Simulation summary

At the WC level, monoclinic LiPSe2 [C2/m, #12] shows a cell volume (Z = 4) of 324.0 Å³.